First-principles data

Mn3Si (space group Fm-3m) / r2SCAN (remark: doubtful: the cells may be in different spin or electronic states, so their differences needn't come from the stated change) / net spin moment: 0.75 μB/atom
LaNiO6Br (space group P312), spins up-up-down / r2SCAN / net spin moment: 0.07 μB/atom
Co3Pt2Cu (space group C2/m), -1.5% biaxial strain in the (001) plane / PBEsol / net spin moment: 0.95 μB/atom
LiGa2AlTe3 (space group P2/c) / r2SCAN+rVV10 / net spin moment: 0.00 μB/atom